Simulation summary

Q: What does DFT-HSE06 give for Sr3Ga2O6 (space group I4/mmm, #139)?
A: The theoretical band gap is 2.9 eV.

Q: What does r2SCAN+U give for Na4Mn2O5 (space group Fddd, #70)?
A: The elastic constant (C44) is 54.7 GPa, the elastic constant (C55) is 59.4 GPa and the elastic constant (C66) is 36.1 GPa.

Q: What does r2SCAN shifted to the HSE06 gap + SOC give for KAlPo2 (space group I4/mcm)?
A: The refractive index at long wavelengths is 2.77, the electronic permittivity is 7.67, the refractive index at 589 nm is 3.44, the birefringence at long wavelengths is 0.354, the birefringence at 589 nm is 0.666 and the onset of direct absorption at 1 per μm is 1.83 eV.

Task: estimate the DFT-r2SCAN result for SnB4S7 (space group Pmn21, #31) (temperature: 600 K).
Answer: lattice thermal conductivity 2.3 W/(m K), isotopically pure lattice thermal conductivity 2.3 W/(m K), lattice thermal conductivity in 100 nm grains 1.8 W/(m K), lattice thermal diffusivity 0.98 mm²/s, isochoric heat capacity 2.33 MJ/(m³ K) and heat capacity weighted anharmonic linewidth percent of frequency 2.5

Task: estimate the DFT-r2SCAN result for VZn2Al (space group P4/mmm).
Answer: net magnetic moment 0.0 μB per atom

Q: What does r2SCAN+rVV10 give for In(101)/ZrO2(111) (baddeleyite type) (remark: this method failed a lab check: a work of adhesion's change between two substrates)?
A: The work of separation is 0.550 J/m², the work of adhesion (at most twice the metal's surface energy) is 0.550 J/m² and the contact angle is 86.4 degrees.

Q: What does r2SCAN + SOC give for α-TiNBr (remark: The undoped crystal's own electrons and holes change the coefficient by 10 μV/K or more up to 10¹⁸ per cm³ at 900 K, and the second set's often at heavier doping and lower temperature too. Those values hang on the gap, and on giving electrons and holes the same relaxation time. r2SCAN usually makes a gap too narrow. HSE06 gives these bands a gap of 1.61 eV)?
A: The undoped Seebeck coefficient (600 K) is 37 μV/K and the undoped Seebeck coefficient (900 K) is 37 μV/K.

Q: What does r2SCAN+rVV10 give for C13H19AlCl2N2 (space group C2/c, #15)?
A: The theoretical band gap is 3.7 eV.

Q: What does r2SCAN+rVV10 give for Fr2GdAgCl6 (space group Fm-3m, #225)?
A: The effective density of valence states at 300 K is 3.7e+20 per cm³, the distance to the next valence band of its spin is 0.00 eV and the distance to the valence top of the other spin is 0.04 eV.

Task: estimate the r2SCAN+rVV10 result for CsLiRuCl6 (space group P312).
Answer: electron density of states mass 7.6 m_e, effective density of conduction states at 300 K 5.2e+20 per cm³, distance to the next conduction band of its spin 0.04 eV, distance to the conduction bottom of the other spin 1.49 eV, hole mass 11 m_e and hole density of states mass 7.0 m_e

Q: What does r2SCAN+rVV10 give for Cu2GeTe2 (space group C2/c, #15)?
A: The field gradient Vzz (Cu) is 4.83 ×10²¹ V/m², the field gradient's asymmetry (Cu) is 0.34, the quadrupole coupling size (Cu) is 25.7 MHz, the highest NQR line (Cu) is 13.1 MHz, the field gradient Vzz (Ge) is -5.65 ×10²¹ V/m² and the field gradient's asymmetry (Ge) is 0.83.

Q: What does DFT (LDA) give for NaHTe (space group P21/m)?
A: The volume is 22 Å³ per atom.

Task: estimate the PET-OMat-S (machine-learned potential) result for Bi substituting for Sb (next to 4 In) in In5AlP3Sb3 (space group Cm) (1 in 9).
Answer: substitution energy 0.4 eV

Task: estimate the PBEsol+DMFT result for a (10-10) slab of Ba2TiMnSe6 (space group P-3m1, #164) (t_film = 18.0 Å) (remark: not the ground state).
Answer: largest lasting moment of a d shell in the paramagnet 2.968 μB and largest instantaneous moment of a d shell 3.237 μB

Q: What does DFT-r2SCAN give for ZrFe4Rh (space group F-43m, #216)?
A: The magnetisation is 1.49 T and the spin polarisation at Fermi level is -63 %.

Q: What does DFT-r2SCAN give for HfZrNbPd (space group P4mm)?
A: The field gradient Vzz (Pd) is -10.1 ×10²¹ V/m², the field gradient's asymmetry (Pd) is 0.00, the quadrupole coupling size (Pd) is 160 MHz and the highest NQR line (Pd) is 48.1 MHz.